The (01-12) surface of ScGa(BO3)2 (R-3) (ending in BO over 2 O, from the bulk band edges) was studied in r²SCAN, where its surface electron affinity (EA) equals 3.45 eV.
Cu₃Zr₅ (P4/mmm) was studied in r²SCAN, where its shortest Zr–Cu bond length equals 2.83 angstrom.
lithium orthotantalate (P2/c) was studied in r²SCAN, where its shortest Ta–O bond length equals 1.88 angstrom and its shortest Li–O bond length equals 2.04 angstrom.
Within HSE, Cu₃S₈Ta₂Tl₃ (C2) is found to have a computed band gap of 2.74 eV.
Within r²SCAN, Ru3Sn2S2 (R-3m) is found to have a ΔHf of -0.29 eV/atom.
Within r²SCAN, the (001) surface of SrBe2P2 (I4/mmm) is found to have a surface energy of 0.73 J m⁻².
manganese disulfide (R3̄m) was studied in r2SCAN+rVV10 shifted to the HSE06 gap, where its computed absorption onset relative to the band gap equals 0.92 eV, its energy at which direct absorption first reaches 10 per micrometre equals 2.01 eV, its direct absorption coefficient at 589 nm equals 13 per μm and its ideal solar cell efficiency for a 0.5 μm thick absorber with direct absorption only equals 9.3 %.
Within r²SCAN, HfO₈PbV₂ (P3̄m1) is found to have a conduction-band effective mass of 1.70 m0.